{"compound": "NiCoCr4B4", "space_group": "Pmmm", "system": "under biaxial strain of -2% in the (100) plane", "method": "MACE-MPA-0 (machine-learned potential)", "strain-induced change in total energy [meV/atom]": 11.23, "average in-plane stress (σ_xx + σ_yy)/2 (tensile > 0) [GPa]": -10.63}